Within r²SCAN+rVV10, PbS4SiSr (space group P2_1/m, No. 11) is found to have a hole effective mass along the b axis of 0.85 mₑ, a mh* at 6° from [101] of 1.5 mₑ and a mh* at 20° from [10−1] of 7.0 mₑ.

As2Ce3N2 (space group C2/m, No. 12) was studied in r2SCAN, where its hole effective mass at 15° from the c axis equals 0.64 mₑ, its hole effective mass along the b axis equals 1.8 mₑ and its hole effective mass at 15 degrees from the direction perpendicular to the bc plane equals 2.4 mₑ.